Computed values

| Crystal | Symmetry | System | Functional | Remark | Result | experiment |
|---|---|---|---|---|---|---|
| a-Co77P18B5 | - | - | DFT-r2SCAN | a learned potential made the glass | vibrational entropy at 300 K 3.24 k_B per atom; zero-point energy per atom 43.5 meV/atom | - |
| VRuFe2 | P4/mmm | - | PBEsol+DMFT | - | Sommerfeld parameter γ 29.876 mJ/(mol K²) | - |
| a-Zr50Ti31Al19 | - | - | DFT-r2SCAN | a learned potential made the glass | vibrational entropy at 300 K 4.07 k_B per atom; zero-point energy per atom 31.9 meV/atom | - |
| triclinic ZrPd7Au4 | P-1, no. 2 | - | DFT-r2SCAN | - | distance to the convex hull 22 meV/atom; crystal binding energy relative to isolated atoms 4.36 eV per atom; D(EF) 0.36 per eV per atom; unrenormalized Sommerfeld coefficient γ0 10.1 mJ/(mol K²); density 13.92 g/cm^3; formation energy per atom including spin-orbit coupling -0.362 eV per atom | - |
| Y3Ni7Zn2 | R-3m | - | DFT-r2SCAN | - | distance to the convex hull 6 meV/atom; crystal binding energy relative to isolated atoms 4.39 eV per atom; D(EF) 0.49 per eV per atom; unrenormalized Sommerfeld coefficient γ0 13.9 mJ/(mol K²); density 7.62 g/cm^3 | - |
| B20 RhSi | P213, no. 198 | - | PBEsol+DMFT | - | Sommerfeld parameter γ 0.758 mJ/(mol K²) | - |
| orthorhombic SrPt5Si3 | Cmcm, no. 63 | - | DFT-r2SCAN | - | distance to the convex hull 10 meV/atom; crystal binding energy relative to isolated atoms 5.80 eV per atom; D(EF) 0.33 per eV per atom; unrenormalized Sommerfeld coefficient γ0 7.02 mJ/(mol K²); density 12.15 g/cm^3; formation energy per atom including spin-orbit coupling -0.858 eV per atom | - |
| Na2Ca2Ta3O10 | I4/mmm | - | DFT-r2SCAN | - | distance to the convex hull 73 meV/atom; crystal binding energy relative to isolated atoms 6.42 eV per atom; D(EF) 0.09 per eV per atom; unrenormalized Sommerfeld coefficient γ0 3.4 mJ/(mol K²); density 6.21 g/cm^3; formation energy per atom including spin-orbit coupling -2.969 eV per atom | - |
| La4Cu2Ag5 | P2/m | - | DFT-r2SCAN | - | distance to the convex hull 56 meV/atom; crystal binding energy relative to isolated atoms 3.65 eV per atom; D(EF) 0.73 per eV per atom; unrenormalized Sommerfeld coefficient γ0 18.9 mJ/(mol K²); density 7.48 g/cm^3 | - |
| RuIr2Co | - | (100)-cut slab, ~8 Å slab cut parallel to {110} of the tetragonal parent structure, with Pt occupying the outermost Ru sites | PBEsol+DMFT | - | Sommerfeld parameter γ 23.232 mJ/(mol K²) | - |
| monoclinic Cs15AgPd8I16Cl32 | Cm, no. 8 | - | r²SCAN, harmonic | - | r2SCAN zero-point vibrational energy 21.2 meV/atom; lattice vibrational entropy (r2SCAN, T = 298 K) 3456 J/(mol K) | - |
| hexagonal TiAl | P63/mmc, no. 194 | - | DFT-PBEsol | - | S(298.15 K) 54.60 J/(mol K) | TiAl (P4/mmm): standard entropy 12.5 cal/(mol K) (298 K) |
| tetragonal Fe5AlSi4 | P4/mmm, no. 123 | - | DFT-r2SCAN | - | distance to the convex hull 18 meV/atom; crystal binding energy relative to isolated atoms 4.84 eV per atom; D(EF) 0.19 per eV per atom; unrenormalized Sommerfeld coefficient γ0 4.5 mJ/(mol K²); density 6.71 g/cm^3 | - |
| tetragonal Sr2MnPd4As3 | P-4m2, no. 115 | - | DFT-r2SCAN | - | distance to the convex hull 84 meV/atom; crystal binding energy relative to isolated atoms 3.97 eV per atom; D(EF) 0.46 per eV per atom; unrenormalized Sommerfeld coefficient γ0 10.9 mJ/(mol K²); density 7.37 g/cm^3 | - |
| tetragonal SrIr4In6 | I-42m, no. 121 | - | DFT-r2SCAN | - | distance to the convex hull 32 meV/atom; crystal binding energy relative to isolated atoms 4.38 eV per atom; D(EF) 0.64 per eV per atom; unrenormalized Sommerfeld coefficient γ0 16.6 mJ/(mol K²); density 10.56 g/cm^3; formation energy per atom including spin-orbit coupling -0.312 eV per atom | - |
| monoclinic Ba2Hf3S8 | C2/m, no. 12 | - | r²SCAN+rVV10 | - | entropy of lattice vibrations at 50 K 60 J/(mol K); entropy of lattice vibrations at 100 K 157 J/(mol K); entropy of lattice vibrations at 200 K 320 J/(mol K); entropy of lattice vibrations at 298 K 436 J/(mol K); entropy of lattice vibrations at 600 K 651 J/(mol K); entropy of lattice vibrations at 1000 K 815 J/(mol K) | - |
| rhombohedral CdGa4As4S | R3m, no. 160 | - | DFT-r2SCAN | - | entropy of lattice vibrations at 50 K 43 J/(mol K); entropy of lattice vibrations at 100 K 117 J/(mol K); entropy of lattice vibrations at 200 K 244 J/(mol K); entropy of lattice vibrations at 298 K 333 J/(mol K); entropy of lattice vibrations at 600 K 501 J/(mol K); entropy of lattice vibrations at 1000 K 626 J/(mol K) | - |
| cubic Laves phase ZrV2 | - | - | DFT-r2SCAN | - | distance to the convex hull 63 meV/atom; crystal binding energy relative to isolated atoms 4.95 eV per atom; D(EF) 1.42 per eV per atom; unrenormalized Sommerfeld coefficient γ0 10.02 mJ/(mol K²); density 6.28 g/cm^3 | Sommerfeld coefficient 49.5 mJ/(mol K²) (Laves phase), density 6.4 g/cm³ |
| orthorhombic Y6Mg5Ge | Cmmm, no. 65 | - | DFT-r2SCAN | - | distance to the convex hull 61 meV/atom; crystal binding energy relative to isolated atoms 3.33 eV per atom; D(EF) 0.87 per eV per atom; unrenormalized Sommerfeld coefficient γ0 24.6 mJ/(mol K²); density 3.81 g/cm^3 | - |
| alpha-Rb2Te | - | - | r²SCAN+rVV10 | - | entropy of lattice vibrations at 50 K 44.7 J/(mol K); entropy of lattice vibrations at 100 K 88.5 J/(mol K); entropy of lattice vibrations at 200 K 138.0 J/(mol K); entropy of lattice vibrations at 298 K 167.4 J/(mol K); entropy of lattice vibrations at 600 K 219.6 J/(mol K); entropy of lattice vibrations at 1000 K 257.7 J/(mol K) | - |
| Sr2CrMoO6 | C2/m | - | r²SCAN+U | - | Cv (T = 50 K) 32 J/(mol K); Cv (T = 100 K) 88 J/(mol K); Cv (T = 200 K) 161 J/(mol K); Cv (T = 298 K) 197 J/(mol K); Cv (T = 600 K) 233 J/(mol K); Cv (T = 1000 K) 243 J/(mol K) | - |
| rhombohedral CrHf3S6 | R-3, no. 148 | - | DFT-r2SCAN | - | distance to the convex hull 6 meV/atom; crystal binding energy relative to isolated atoms 5.65 eV per atom; D(EF) 0.26 per eV per atom; unrenormalized Sommerfeld coefficient γ0 6.2 mJ/(mol K²); density 6.39 g/cm^3; formation energy per atom including spin-orbit coupling -1.615 eV per atom | - |
| tetragonal Ti2MnPd | P4/mmm, no. 123 | - | DFT-r2SCAN | - | distance to the convex hull 0.0 meV/atom; crystal binding energy relative to isolated atoms 4.57 eV per atom; D(EF) 0.81 per eV per atom; unrenormalized Sommerfeld coefficient γ0 7.64 mJ/(mol K²); density 7.50 g/cm^3 | - |
| MnFe6Al5 | - | (010) film, about 12 Å thick ({110} on the underlying cubic axes), with Mg for the outermost Al | PBEsol+DMFT | - | Sommerfeld parameter γ 155.3 mJ/(mol K²) | - |